When Ti5IrO12 (Cmmm, #65) is calculated with r2SCAN+U, the largest atom-resolved magnetic moment is 0.33 μB, the net magnetization is 0.00 T, the abs(P(EF)) is 0.00 % and the energetic preference for ferromagnetism over the lowest-lying alternative ordering is -25.3 meV per magnetic atom.

When hole carriers in caustic potash (P21/c, #14) is calculated with r2SCAN+SOC, the thermopower at 900 K for a doping level of 1e+18 cm⁻³ is 780 μV/K, the thermopower at 900 K for a doping level of 1e+19 cm⁻³ is 582 μV/K, the thermopower at 900 K for a doping level of 1e+20 cm⁻³ is 383 μV/K and the thermopower at 900 K for a doping level of 1e+21 cm⁻³ is 188 μV/K.

When MnPd6Pt5 (Cmmm) is calculated with r2SCAN, the N_3d(EF) of Mn in states/(eV·Mn atom) is 0.28, the N_4d(EF) of Pd in states/(eV·Pd atom) is 1.31 and the N_5d(EF) of Pt in states/(eV·Pt atom) is 1.36.

We ran HSE06 on WMoNi2 (Pm, #6) (remark: doubtful: it includes the strain energy of another functional's geometry) and found that its formation enthalpy is 0.14 eV/atom.